First-principles data

MoPdBaO6 [No. 149] / r²SCAN / electrons per atom (filled shells, O 2p): 4.9 / band centre from the valence band top (filled shells, O 2p): -2.83 eV
cubic iridium (111) contact on trigonal MgO2H2 (0001) / r²SCAN+rVV10 with HSE06 band edges (remark: this method failed a lab check: a barrier's change between two metals on one substrate) / electron barrier: 5.44 eV / hole barrier: 1.10 eV
Al4RhGe [No. 141] / r²SCAN / elastic constant (C11): 150 GPa / elastic constant (C12): 83.5 GPa / elastic constant (C13): 74.7 GPa / elastic constant (C33): 180 GPa / elastic constant (C44): 63.5 GPa / elastic constant (C66): 71.4 GPa
ScMn3B2 [P6/mmm] / r²SCAN / net magnetic moment: 1.03 μB per atom
Bi0.429Sb3.571GeTe7 [P-3m1], random alloy / r²SCAN+rVV10 / mean nearest neighbour distances (Bi–Te): 3.14 Å / mean nearest neighbour distances (Sb–Te): 3.09 Å
In3Mg9Sr [No. 12] / r²SCAN / absorption of a small sphere in water (400 to 700 nm): 9.3 μm²/μm³ / absorption of a small sphere in water (700 to 1350 nm): 2.4 μm²/μm³
ordered CuIn0.5Al0.5Se2 [No. 82] / r²SCAN / highest phonon frequency: 358 cm-1 / highest longitudinal phonon frequency at gamma: 358 cm-1 / mean phonon frequency: 160 cm-1 / Debye temperature of the mean phonon frequency: 308 K / widest phonon gap: 103 cm-1 / zero point energy: 29.8 meV/atom
K2CuIrH6 [P-3m1], +0.5% biaxial strain in the (0001) plane / HSE06 / lowest optical phonon at the zone centre (negative if imaginary): -34.25 cm⁻¹
Ru2HfSc2 [No. 65] / r²SCAN / theoretical band gap: 0.00 eV
W6Nb [No. 166] / HSE12s (remark: without LO-TO splitting) / highest zone-center phonon frequency: 259 cm⁻¹
Sn3Ba2O8 [No. 12] / r²SCAN+D3(BJ)-ATM / lowest optical phonon at the zone centre (negative if imaginary): 93.44 cm⁻¹ / mean electronic relative permittivity: 3.532 / long-wavelength refractive index (mean over directions): 1.879
Ta6O19Te2 [No. 176] / HSE06 / theoretical least direct gap: 4.47 eV / theoretical band gap with spin-orbit coupling: 4.33 eV / theoretical least direct gap with spin-orbit coupling: 4.46 eV
SiP2O6F2 [P-3] / r²SCAN (remark: doubtful: it includes the strain energy of another functional's geometry) / formation energy: -2.68 eV per atom
C13H14N2O6 [No. 1] / r²SCAN+rVV10 shifted to the HSE06 gap / theoretical onset above band gap: 0.00 eV / onset of direct absorption at 10 per μm: 2.41 eV / direct absorption at 589 nm: 0.00 per μm / efficiency of an ideal solar cell 0.5 μm thick by direct absorption: 14.3 %
CaLaAuGa [F-43m] / PET-OMAD-S (machine-learned potential) (remark: without LO-TO splitting) / highest zone-center phonon frequency: 169 cm⁻¹
SnBa2S4 [No. 40] / r²SCAN and r²SCAN+rVV10 / refractive indices for light polarised (along a): 2.174 / refractive indices for light polarised (along b): 2.125 / refractive indices for light polarised (along c): 2.211
Ni3Pt [Cmcm] / r²SCAN / resistivity times mean free path along worst axis: 8.26 ×10⁻¹⁶ Ω m² / spin polarisation of current: 32 %
PdNiCa2O6 [No. 12], temperature: 300 / HSE06 / lattice thermal conductivity in its best direction at 300 K by the Boltzmann equation in HSE06: 38.00 W/(m K) / mean lattice thermal conductivity with one isotope of each element at 300 K by the Boltzmann equation in HSE06: 24.50 W/(m K) / share of the heat-carrying phonons' scattering that is by four-phonon collisions at 300 K by the Boltzmann equation in HSE06: 3.6 % / free path beyond which half of the heat is carried at 300 K by the Boltzmann equation in HSE06: 36.8 nm / lattice thermal conductivity along a at 300 K by the Boltzmann equation in HSE06: 13.89 W/(m K) / lattice thermal conductivity along b at 300 K by the Boltzmann equation in HSE06: 38.00 W/(m K)
Pt2Nb [No. 71], +4.5% shear strain between [100] and [001] / HISS / lowest optical phonon at the zone centre (negative if imaginary): 109.7 cm⁻¹
Pu3KRb4O12 [No. 87] / r²SCAN+U / electrons per atom (filled shells, Pu 5f): 4.8 / band centre from the valence band top (filled shells, Pu 5f): -2.16 eV / electrons per atom (filled shells, O 2p): 4.6 / band centre from the valence band top (filled shells, O 2p): -2.52 eV
CoLa2MgC [No. 123] / MACE-MPA-0 (machine-learned potential) / volume: 21.9 Å³ per atom
Ni15Fe4Nb [No. 123] / r²SCAN / electrons per atom (filled shells, Nb 4d): 4.4 / band centre from the Fermi level (filled shells, Nb 4d): -3.69 eV / electrons per atom (filled shells, Fe 3d): 6.5 / band centre from the Fermi level (filled shells, Fe 3d): -3.87 eV / electrons per atom (filled shells, Ni 3d): 8.8 / band centre from the Fermi level (filled shells, Ni 3d): -2.45 eV
Sn4CuPd [No. 123], +1.5% uniaxial strain along [001] / r²SCAN / lattice constant a: 4.552 Å / lattice constant c: 6.509 Å / density: 7.939 g/cm³ / mean distance to the nearest neighbour: 2.791 Å / shortest distance from Pd to its first shell of neighbours: 2.808 Å / longest distance from Pd to its first shell of neighbours: 2.808 Å
AuIrLa2 [No. 166] / r²SCAN / field gradient's asymmetry (La): 0.00 / quadrupole coupling size (La): 0.201 MHz / highest NQR line (La): 0.043 MHz